When tetragonal ordered TiIn0.75Ga0.25 (space group #123) is calculated with r²SCAN, the convex hull distance ΔE_hull is 18 meV per atom, the atomization energy per atom is 3.92 eV atom⁻¹, the total density of states (TDOS) at E_F is 0.53 per eV per atom, the unrenormalized Sommerfeld coefficient γ_0 is 2.50 mJ/(mol K²) and the theoretical density is 6.90 g/cm^3. When monoclinic La3Pd2Al4 (space group #12) is calculated with r²SCAN, the convex hull distance ΔE_hull is 50 meV per atom, the atomization energy per atom is 4.51 eV atom⁻¹, the total density of states (TDOS) at E_F is 0.40 per eV per atom, the unrenormalized Sommerfeld coefficient γ_0 is 8.46 mJ/(mol K²) and the theoretical density is 5.80 g/cm^3. When tetragonal Ta2Co2AlSb (space group #122) is calculated with r²SCAN, the heat capacity C_v at 50 K is 27.0 J/(mol K), the heat capacity C_v at 100 K is 75.6 J/(mol K), the heat capacity C_v at 200 K is 121.8 J/(mol K), the heat capacity C_v at 298 K is 135.6 J/(mol K), the heat capacity C_v at 600 K is 145.8 J/(mol K) and the heat capacity C_v at 1000 K is 148.2 J/(mol K). We ran r²SCAN on MnZn6 (space group Fm-3m) and found that its convex hull distance ΔE_hull is 19 meV per atom, its atomization energy per atom is 1.76 eV atom⁻¹, its total density of states (TDOS) at E_F is 0.19 per eV per atom, its unrenormalized Sommerfeld coefficient γ_0 is 3.08 mJ/(mol K²) and its theoretical density is 7.06 g/cm^3. When trigonal Ni2CuIn2 (space group #164) is calculated with PBEsol+DMFT, the electronic heat capacity coefficient is 8.430 mJ/(mol K²). When trigonal Ca2In2S5 (space group #164) is calculated with r2SCAN+rVV10, the vibrational contribution to the entropy at 50 K is 30.6 J/(mol K), the vibrational contribution to the entropy at 100 K is 90.0 J/(mol K), the vibrational contribution to the entropy at 200 K is 198.9 J/(mol K), the vibrational contribution to the entropy at 298 K is 277.2 J/(mol K), the vibrational contribution to the entropy at 600 K is 426.6 J/(mol K) and the vibrational contribution to the entropy at 1000 K is 540.0 J/(mol K). When rhombohedral ordered ZnTe0.25Se0.75 (space group #160) is calculated with r2SCAN, harmonic, at constant volume, the constant-volume heat capacity at 298 K (r2SCAN, harmonic approximation) is 47.6 J/(mol K). We ran r²SCAN on tetragonal Ta2W (space group #139) and found that its convex hull distance ΔE_hull is 0.0 meV per atom, its atomization energy per atom is 8.04 eV atom⁻¹, its total density of states (TDOS) at E_F is 0.89 per eV per atom, its unrenormalized Sommerfeld coefficient γ_0 is 6.33 mJ/(mol K²), its theoretical density is 17.53 g/cm^3 and its energy of formation including the spin-orbit interaction is -0.076 eV atom⁻¹. We ran r²SCAN on YPd5Te (space group P4/mmm) and found that its convex hull distance ΔE_hull is 14 meV per atom, its atomization energy per atom is 4.48 eV atom⁻¹, its total density of states (TDOS) at E_F is 0.39 per eV per atom, its unrenormalized Sommerfeld coefficient γ_0 is 6.44 mJ/(mol K²), its theoretical density is 9.69 g/cm^3 and its energy of formation including the spin-orbit interaction is -0.629 eV atom⁻¹. We ran r²SCAN on orthorhombic AgGaSeS (space group #24) and found that its vibrational contribution to the entropy at 50 K is 28.0 J/(mol K), its vibrational contribution to the entropy at 100 K is 62.8 J/(mol K), its vibrational contribution to the entropy at 200 K is 115.2 J/(mol K), its vibrational contribution to the entropy at 298 K is 151.2 J/(mol K), its vibrational contribution to the entropy at 600 K is 218.4 J/(mol K) and its vibrational contribution to the entropy at 1000 K is 268.8 J/(mol K). We ran PBEsol+DMFT on hexagonal Co7Pd (space group #187) and found that its electronic heat capacity coefficient is 135.12 mJ/(mol K²). When orthorhombic Zr2Ni3Si4 (space group #64) is calculated with r²SCAN, the convex hull distance ΔE_hull is 9 meV per atom, the atomization energy per atom is 5.70 eV atom⁻¹, the total density of states (TDOS) at E_F is 0.35 per eV per atom, the unrenormalized Sommerfeld coefficient γ_0 is 7.29 mJ/(mol K²) and the theoretical density is 6.42 g/cm^3. We ran r²SCAN on orthorhombic Sr2PdZn3 (space group #25) and found that its convex hull distance ΔE_hull is 10 meV per atom, its atomization energy per atom is 2.42 eV atom⁻¹, its total density of states (TDOS) at E_F is 0.56 per eV per atom, its unrenormalized Sommerfeld coefficient γ_0 is 7.92 mJ/(mol K²) and its theoretical density is 5.37 g/cm^3. We ran PBEsol+DMFT on monoclinic Sc2FeRu3C2P2 (space group #8) and found that its electronic heat capacity coefficient is 10.35 mJ/(mol K²). We ran r²SCAN on hexagonal Ni6Si2P (space group #189) and found that its convex hull distance ΔE_hull is 0.0 meV per atom, its atomization energy per atom is 5.05 eV atom⁻¹, its total density of states (TDOS) at E_F is 0.21 per eV per atom, its unrenormalized Sommerfeld coefficient γ_0 is 4.50 mJ/(mol K²) and its theoretical density is 7.45 g/cm^3. We ran r²SCAN on cubic Laves phase SmRh2 and found that its convex hull distance ΔE_hull is 0.0 meV per atom, its total density of states (TDOS) at E_F is 0.43 per eV per atom, its unrenormalized Sommerfeld coefficient γ_0 is 3.06 mJ/(mol K²) and its theoretical density is 10.98 g/cm^3. We ran PBEsol+DMFT on Ti4SiCN2 (space group Pmm2) and found that its electronic heat capacity coefficient is 7.144 mJ/(mol K²). When trigonal BiCoSeO6 (space group #163) is calculated with r2SCAN+U, the vibrational contribution to the entropy at 50 K is 12.6 J/(mol K), the vibrational contribution to the entropy at 100 K is 41.4 J/(mol K), the vibrational contribution to the entropy at 200 K is 101.7 J/(mol K), the vibrational contribution to the entropy at 298 K is 158.4 J/(mol K), the vibrational contribution to the entropy at 600 K is 288.9 J/(mol K) and the vibrational contribution to the entropy at 1000 K is 396.9 J/(mol K). When orthorhombic MgPt2Ni (space group #65) is calculated with PBEsol+DMFT, the electronic heat capacity coefficient is 16.364 mJ/(mol K²). We ran r²SCAN on tetragonal Cu7Ag2 (space group #139) and found that its convex hull distance ΔE_hull is 55 meV per atom, its atomization energy per atom is 3.61 eV atom⁻¹, its total density of states (TDOS) at E_F is 0.28 per eV per atom, its unrenormalized Sommerfeld coefficient γ_0 is 6.03 mJ/(mol K²) and its theoretical density is 9.54 g/cm^3. We ran GGA-PBEsol on chalcopyrite magnesium silicon arsenide (MgSiAs2) (space group #122) and found that its linear CTE α_avg (300 K) is 2.853 ×10⁻⁶ K⁻¹, its average Grüneisen parameter at room temperature is 0.334, its heat capacity C_p at room temperature is 89.08 J/(mol K) and its S(298.15 K) is 118.96 J/(mol K). When the (0001) facet of hexagonal CoAl3 (space group #194) (d_slab = 7.5 Å) is calculated with PBEsol+DMFT, the electronic heat capacity coefficient is 5.232 mJ/(mol K²). We ran r²SCAN on trigonal V8Al4C3N (space group #164) and found that its convex hull distance ΔE_hull is 10 meV per atom, its atomization energy per atom is 5.63 eV atom⁻¹, its total density of states (TDOS) at E_F is 0.58 per eV per atom, its unrenormalized Sommerfeld coefficient γ_0 is 21.9 mJ/(mol K²) and its theoretical density is 5.00 g/cm^3. We ran PET-OMAD-S (machine-learned potential) on Pb2MgSe3 (space group P-3m1) and found that its wavenumber of the lowest-lying optical phonon at the Brillouin zone centre (negative if imaginary) is 41.82 cm^-1, its linear CTE α_avg (300 K) is 15.41 ×10⁻⁶ K⁻¹, its linear thermal expansion coefficient perpendicular to the c axis at room temperature is 58.10 ×10⁻⁶ K⁻¹, its α_c at room temperature is -69.97 ×10⁻⁶ K⁻¹, its average Grüneisen parameter at room temperature is 1.504 and its heat capacity C_p at room temperature is 148.98 J/(mol K). When Mn2Co2IrPtAl2 (space group P-4m2) is calculated with r²SCAN, the convex hull distance ΔE_hull is 14 meV per atom, the atomization energy per atom is 5.14 eV atom⁻¹, the total density of states (TDOS) at E_F is 0.30 per eV per atom, the unrenormalized Sommerfeld coefficient γ_0 is 5.60 mJ/(mol K²), the theoretical density is 10.71 g/cm^3 and the energy of formation including the spin-orbit interaction is -0.642 eV atom⁻¹. We ran r²SCAN on tetragonal SrAuZn2Si (space group #107) and found that its convex hull distance ΔE_hull is 2 meV per atom, its atomization energy per atom is 3.06 eV atom⁻¹, its total density of states (TDOS) at E_F is 0.29 per eV per atom, its unrenormalized Sommerfeld coefficient γ_0 is 3.40 mJ/(mol K²), its theoretical density is 7.41 g/cm^3 and its energy of formation including the spin-orbit interaction is -0.506 eV atom⁻¹. When NbSe3 (space group P21/m) is calculated with r2SCAN+rVV10, the convex hull distance ΔE_hull is 0.0 meV per atom, the atomization energy per atom is 4.52 eV atom⁻¹, the total density of states (TDOS) at E_F is 0.17 per eV per atom, the unrenormalized Sommerfeld coefficient γ_0 is 1.56 mJ/(mol K²) and the theoretical density is 6.30 g/cm^3. Experimentally, NbSe3 (monoclinic, Pm) has a density of 6.406 g/cm³. We ran PBEsol+DMFT on orthorhombic Nb5Ni (space group #65) (under uniaxial strain of -2% in the [001] direction) and found that its electronic heat capacity coefficient is 17.406 mJ/(mol K²). When La2Zr2O5Se2 (space group I4/mmm) is calculated with r²SCAN, the heat capacity C_v at 50 K is 52 J/(mol K), the heat capacity C_v at 100 K is 128 J/(mol K), the heat capacity C_v at 200 K is 204 J/(mol K), the heat capacity C_v at 298 K is 234 J/(mol K), the heat capacity C_v at 600 K is 262 J/(mol K) and the heat capacity C_v at 1000 K is 270 J/(mol K). We ran r²SCAN on AuAl2 in which silver replaces 1 of 7 gold atoms and found that its reaction volume change ΔV/V_0 (elements → compound) is 10.29 %, its ΔH_f is -0.4129 eV/atom and its energy relative to the lowest-energy decomposition products is 0.0037 eV/atom. We ran r²SCAN on tetragonal La3Ga2 (space group #127) and found that its convex hull distance ΔE_hull is 25 meV per atom, its atomization energy per atom is 4.05 eV atom⁻¹, its total density of states (TDOS) at E_F is 0.93 per eV per atom, its unrenormalized Sommerfeld coefficient γ_0 is 11.00 mJ/(mol K²) and its theoretical density is 6.18 g/cm^3. We ran r²SCAN on Ba3Ir4Ga4 (space group I-43m) and found that its convex hull distance ΔE_hull is 54 meV per atom, its atomization energy per atom is 4.73 eV atom⁻¹, its total density of states (TDOS) at E_F is 0.82 per eV per atom, its unrenormalized Sommerfeld coefficient γ_0 is 21.2 mJ/(mol K²), its theoretical density is 9.86 g/cm^3 and its energy of formation including the spin-orbit interaction is -0.545 eV atom⁻¹.